Calculated properties

Task: estimate the HSE06 result for a Cu-site vacancy in wurtzstannite Cu2ZnSiSe4.
Answer: transition level above valence band (0/-1) 0.07 eV and transition level below conduction band (0/-1) 1.68 eV